Simulation summary

Compound, Symmetry, System, Method, Remark, Result
Bi2Mg4O9, P-3c1, at 600 K, DFT (r2SCAN), -, lattice thermal conductivity κL in the a direction 3.6 W/mK; b-direction phonon thermal conductivity kph 3.6 W/mK; lattice thermal conductivity along the c axis 4.1 W/mK
CaCuN, P42/mmc, at 300 K, DFT (r2SCAN), -, lattice thermal conductivity κL in the a direction 14 W/mK; b-direction phonon thermal conductivity kph 14 W/mK; lattice thermal conductivity along the c axis 5.8 W/mK
Zn5Al2S8, I-4m2, at 300 K, DFT (r2SCAN), -, κ_lat 12 W/mK; lattice thermal conductivity κl in the absence of isotopic disorder 12 W/mK; phonon thermal conductivity for a grain size of 100 nm 4.6 W/mK; lattice thermal diffusivity 6.4 mm²/s; volumetric specific heat at constant volume 1.82 MJ/(m³ K); heat-capacity-weighted phonon–phonon linewidth in per cent of frequency 0.97
Er3Cu3Sb4, I-43d, at 300 K, DFT (r2SCAN), -, κ_lat 2.0 W/mK; lattice thermal conductivity κl in the absence of isotopic disorder 2.0 W/mK; phonon thermal conductivity for a grain size of 100 nm 1.4 W/mK; lattice thermal diffusivity 1.1 mm²/s; volumetric specific heat at constant volume 1.87 MJ/(m³ K); heat-capacity-weighted phonon–phonon linewidth in per cent of frequency 1.4
In2Ga3As3S3, Pmm2, at 300 K, r2SCAN+rVV10, -, κ_lat 4.9 W/mK; lattice thermal conductivity κl in the absence of isotopic disorder 4.9 W/mK; phonon thermal conductivity for a grain size of 100 nm 3.1 W/mK; lattice thermal diffusivity 3.1 mm²/s; volumetric specific heat at constant volume 1.56 MJ/(m³ K); heat-capacity-weighted phonon–phonon linewidth in per cent of frequency 1.9
CsLiCl2, C2/c, at 300 K, r2SCAN+rVV10, -, lattice thermal conductivity κL in the a direction 0.51 W/mK; b-direction phonon thermal conductivity kph 0.42 W/mK; lattice thermal conductivity along the c axis 0.62 W/mK
Ba3MgIr2O9, P-3m1, at 300 K, DFT (r2SCAN), "metallic, and in good metals electrons carry most of the heat; the lattice part leaves out scattering by electrons, so may be too high", κ_lat 6.3 W/mK; lattice thermal conductivity κl in the absence of isotopic disorder 6.3 W/mK; phonon thermal conductivity for a grain size of 100 nm 4.2 W/mK; lattice thermal diffusivity 2.4 mm²/s; volumetric specific heat at constant volume 2.59 MJ/(m³ K); heat-capacity-weighted phonon–phonon linewidth in per cent of frequency 2.1
AlVO4, Cmcm, at 300 K, DFT (r2SCAN), -, κ_lat 22 W/mK; lattice thermal conductivity κl in the absence of isotopic disorder 22 W/mK; phonon thermal conductivity for a grain size of 100 nm 14 W/mK; lattice thermal diffusivity 8.5 mm²/s; volumetric specific heat at constant volume 2.62 MJ/(m³ K); heat-capacity-weighted phonon–phonon linewidth in per cent of frequency 0.94
MoPt2-type VPt2, Immm, at 600 K, DFT (r2SCAN), "metallic, and in good metals electrons carry most of the heat; by PBEsol, their part is 55 W/(m K) at 300 K; the lattice part leaves out scattering by electrons, so may be too high", κ_lat 4.3 W/mK; lattice thermal conductivity κl in the absence of isotopic disorder 4.3 W/mK; phonon thermal conductivity for a grain size of 100 nm 3.5 W/mK; lattice thermal diffusivity 1.5 mm²/s; volumetric specific heat at constant volume 2.81 MJ/(m³ K); heat-capacity-weighted phonon–phonon linewidth in per cent of frequency 2.1
BaSeS3, Pnma, at 600 K, r2SCAN+rVV10, -, lattice thermal conductivity κL in the a direction 0.57 W/mK; b-direction phonon thermal conductivity kph 0.73 W/mK; lattice thermal conductivity along the c axis 0.70 W/mK
defect chalcopyrite zinc gallium selenide, -, at 600 K, DFT (r2SCAN), -, κ_lat 4.1 W/mK; lattice thermal conductivity κl in the absence of isotopic disorder 4.2 W/mK; phonon thermal conductivity for a grain size of 100 nm 2.5 W/mK; lattice thermal diffusivity 2.4 mm²/s; volumetric specific heat at constant volume 1.69 MJ/(m³ K); heat-capacity-weighted phonon–phonon linewidth in per cent of frequency 1.8
PrPS4, I41/acd, at 600 K, DFT (r2SCAN), -, κ_lat 1.2 W/mK; lattice thermal conductivity κl in the absence of isotopic disorder 1.2 W/mK; phonon thermal conductivity for a grain size of 100 nm 0.87 W/mK; lattice thermal diffusivity 0.74 mm²/s; volumetric specific heat at constant volume 1.61 MJ/(m³ K); heat-capacity-weighted phonon–phonon linewidth in per cent of frequency 4.9
ZnSnP2, P-4m2, at 600 K, DFT (r2SCAN), -, κ_lat 21 W/mK; lattice thermal conductivity κl in the absence of isotopic disorder 22 W/mK; phonon thermal conductivity for a grain size of 100 nm 8.8 W/mK; lattice thermal diffusivity 12 mm²/s; volumetric specific heat at constant volume 1.78 MJ/(m³ K); heat-capacity-weighted phonon–phonon linewidth in per cent of frequency 1.0
PdSiSe3, C2/m, at 600 K, r2SCAN+rVV10, -, lattice thermal conductivity κL in the a direction 0.51 W/mK; b-direction phonon thermal conductivity kph 10 W/mK; lattice thermal conductivity along the c axis 0.63 W/mK
Gd2SiO4Te, Pbcm, at 600 K, DFT (r2SCAN), -, lattice thermal conductivity κL in the a direction 1.3 W/mK; b-direction phonon thermal conductivity kph 1.7 W/mK; lattice thermal conductivity along the c axis 1.1 W/mK
chalcopyrite CdSiSb2, -, at 300 K, r2SCAN+rVV10, -, lattice thermal conductivity κL in the a direction 6.2 W/mK; b-direction phonon thermal conductivity kph 6.2 W/mK; lattice thermal conductivity along the c axis 5.5 W/mK
rhombohedral sodium niobium oxide, R3c, at 300 K, DFT (r2SCAN), -, lattice thermal conductivity κL in the a direction 3.8 W/mK; b-direction phonon thermal conductivity kph 3.8 W/mK; lattice thermal conductivity along the c axis 3.9 W/mK
Mg2ZnTe3, Cc, at 300 K, r2SCAN+rVV10, -, lattice thermal conductivity κL in the a direction 10 W/mK; b-direction phonon thermal conductivity kph 9.3 W/mK; lattice thermal conductivity along the c axis 10 W/mK
Sr3FeN3, Cmcm, at 300 K, DFT (r2SCAN), -, κ_lat 4.0 W/mK; lattice thermal conductivity κl in the absence of isotopic disorder 4.0 W/mK; phonon thermal conductivity for a grain size of 100 nm 2.6 W/mK; lattice thermal diffusivity 2.0 mm²/s; volumetric specific heat at constant volume 1.97 MJ/(m³ K); heat-capacity-weighted phonon–phonon linewidth in per cent of frequency 2.7
Mo2Ga2C, P63/mmc, at 600 K, DFT (r2SCAN), "metallic, and in good metals electrons carry most of the heat; by r2SCAN, their part is 27 W/(m K) at 300 K; the lattice part leaves out scattering by electrons, so may be too high", κ_lat 4.0 W/mK; lattice thermal conductivity κl in the absence of isotopic disorder 4.1 W/mK; phonon thermal conductivity for a grain size of 100 nm 3.1 W/mK; lattice thermal diffusivity 1.5 mm²/s; volumetric specific heat at constant volume 2.74 MJ/(m³ K); heat-capacity-weighted phonon–phonon linewidth in per cent of frequency 2.7
SrO2, C2/c, at 300 K, DFT (r2SCAN), -, κ_lat 5.5 W/mK; lattice thermal conductivity κl in the absence of isotopic disorder 5.5 W/mK; phonon thermal conductivity for a grain size of 100 nm 4.2 W/mK; lattice thermal diffusivity 2.3 mm²/s; volumetric specific heat at constant volume 2.36 MJ/(m³ K); heat-capacity-weighted phonon–phonon linewidth in per cent of frequency 3.1
GaCrSe3, Cmc21, at 300 K, r2SCAN+rVV10, -, κ_lat 11 W/mK; lattice thermal conductivity κl in the absence of isotopic disorder 11 W/mK; phonon thermal conductivity for a grain size of 100 nm 5.6 W/mK; lattice thermal diffusivity 6.2 mm²/s; volumetric specific heat at constant volume 1.73 MJ/(m³ K); heat-capacity-weighted phonon–phonon linewidth in per cent of frequency 0.64
Ra2ScO3F, I4mm, at 300 K, DFT (r2SCAN), -, κ_lat 4.4 W/mK; lattice thermal conductivity κl in the absence of isotopic disorder 4.4 W/mK; phonon thermal conductivity for a grain size of 100 nm 2.8 W/mK; lattice thermal diffusivity 2.1 mm²/s; volumetric specific heat at constant volume 2.05 MJ/(m³ K); heat-capacity-weighted phonon–phonon linewidth in per cent of frequency 2.8
LaAl3(BO3)4, R32, at 300 K, DFT (r2SCAN), -, lattice thermal conductivity κL in the a direction 10 W/mK; b-direction phonon thermal conductivity kph 10 W/mK; lattice thermal conductivity along the c axis 9.4 W/mK